DFT results

Compound & Space group & Case & Theory & Electronic specific heat coefficient C$_{el}$/T [mJ/(mol K²)] \\
\hline
Ti$_2$HfVGe$_2$ & P$\bar{4}$m2, no. 115 & - & PBEsol+DMFT & 15.834 \\
SrPdIrGe$_2$ & I$\bar{4}$m2, no. 119 & - & PBEsol+DMFT & 6.825 \\
Lu$_2$Mo$_2$C$_3$ & C2/m, no. 12 & (001) plane strained biaxially by -1.5% & PBEsol+DMFT & 4.767 \\
TaTiGe$_2$Si$_2$ & C2, no. 5 & - & PBEsol+DMFT & 4.560 \\